Calculated properties

crystal & space group & theory & result \\
\hline
Y$_{2}$Sc$_{2}$Te$_{3}$Se$_{2}$S$_{2}$ & P$\bar{1}$, triclinic & r2SCANh & volume of the unit cell 300.9 Å³; number of atoms in the cell 11 \\
MnFePtNi & Pmmm & PBE & unit cell volume (4 atoms) 52.50 Å³ \\
Hg$_{2}$SnGeAs$_{4}$ & I$\bar{4}$2m, tetragonal & TM & volume of the conventional unit cell 425.4 Å³; number of formula units Z 2; volume per atom 26.59 Å³ \\
CmCd3O4 & Pm-3m & HSE06 & unit cell volume 114.6 Å³; number of atoms in the cell 8 \\
Hg$_{2}$SeTe & P$\bar{4}$m2, tetragonal & r2SCAN & unit cell volume 130.4 Å³; number of formula units Z 1 \\
FeCd$_{2}$ & Cmcm, orthorhombic & r2SCAN & volume of the unit cell 213.8 Å³; number of formula units Z 4 \\
Sr$_{2}$NiAgSn$_{4}$ & Amm2, orthorhombic & r2SCAN & unit cell volume 417.3 Å³; number of atoms in the cell 16 \\
Mn3Al2VO8 & C2/m & PBE+U & conventional cell volume 306.9 Å³; number of formula units Z 2 \\
BeZnO$_{2}$ & P3m1, trigonal & PET-MAD-S 1.6 (machine-learned potential) & volume of the unit cell 37.00 Å³; number of atoms in the cell 4; volume per atom 9.250 Å³ \\
YPo & Fm$\bar{3}$m, cubic & HSE06 & cell volume 250.4 Å³; number of formula units Z 4 \\
BeCuSn$_{2}$As$_{4}$ & I$\bar{4}$, tetragonal & r2SCAN & cell volume (16 atoms) 368.2 Å³; volume per atom 23.01 Å³ \\
ZrPtSe4 & P2/m & PBE+D3(BJ) & volume of the conventional unit cell 133.2 Å³; number of atoms in the cell 6 \\
Zn$_{4}$PS$_{2}$I & I$\bar{4}$2m, tetragonal & r2SCAN & unit cell volume (16 atoms) 355.4 Å³ \\
InGaAsSb & R3m, rhombohedral & PBE & unit cell volume (hexagonal axes) 357.9 Å³; number of atoms in the cell 12 \\
AlB2-type WB2 & P6/mmm & SevenNet-l3i5 (machine-learned potential) & unit cell volume 26.75 Å³; number of atoms in the cell 3 \\
Ba3Pd3Zn3GaSi2 & Cm & PET-OMAD-S (machine-learned potential) & unit cell volume 555.2 Å³; number of atoms in the cell 24 \\
SrLa & P2/c, monoclinic & r2SCAN & unit cell volume 185.6 Å³; number of formula units Z 2; volume per atom 46.41 Å³ \\
Cu$_{15}$O$_{12}$(AsO$_{4}$)$_{2}$ & P$\bar{1}$, triclinic & r2SCAN & volume of the conventional unit cell (37 atoms) 397.0 Å³; volume per atom 10.73 Å³ \\
Ti5Fe4Au & P4/mmm & HSE06 & volume of the unit cell (10 atoms) 134.7 Å³ \\
Zn$_{4}$SSe$_{2}$Te & Amm2, orthorhombic & PET-OMat-S+D3(BJ) (machine-learned potential) & cell volume (16 atoms) 371.2 Å³ \\
CaPd$_{6}$TiSe$_{2}$S$_{6}$ & R$\bar{3}$, rhombohedral & r2SCAN & unit cell volume (hexagonal axes, 48 atoms) 883.7 Å³; volume per atom 18.41 Å³ \\
ZrFeNi$_{6}$ & P4/mmm, tetragonal & PBEsol & cell volume 93.14 Å³; number of atoms in the cell 8 \\
PbO$_{2}$ & P$\bar{3}$m1, trigonal & r2SCAN & cell volume V 45.51 Å³; number of formula units Z 1 \\
Pd$_{2}$Ni$_{2}$AgIn$_{5}$ & P3m1, trigonal & r2SCAN+rVV10 & unit cell volume 182.6 Å³; number of atoms in the cell 10; volume per atom 18.26 Å³ \\
Mn$_{4}$Pt$_{2}$LiCu & C222, orthorhombic & PBEsol & cell volume V 205.7 Å³; number of formula units Z 2 \\
K$_{3}$CeU$_{2}$S$_{6}$ & C2/m, monoclinic & r2SCAN+rVV10 & unit cell volume (24 atoms) 654.7 Å³ \\
ordered Ga$_{0.5}$Al$_{0.5}$P & P$\bar{4}$m2, tetragonal & r2SCAN+rVV10 & volume of the unit cell (4 atoms) 81.16 Å³ \\
L11 PtCu & - & PET-OMAD-S (machine-learned potential) & volume of the unit cell (hexagonal axes) 80.27 Å³; number of formula units Z 3 \\
CaPdSn$_{4}$ & Cmcm, orthorhombic & r2SCAN & unit cell volume (24 atoms) 601.1 Å³ \\
ZnIn$_{2}$SiN$_{4}$ & Fmm2, orthorhombic & r2SCAN & cell volume 408.6 Å³; number of atoms in the cell 32; volume per atom 12.77 Å³ \\
CuRh$_{3}$ & I4/mmm, tetragonal & PBEsol & unit-cell volume (8 atoms) 104.3 Å³; volume per atom 13.04 Å³ \\
Fr$_{2}$RbH$_{3}$ & I4/mmm, tetragonal & r2SCAN+D3(BJ)-ATM & unit cell volume 375.9 Å³; number of formula units Z 2 \\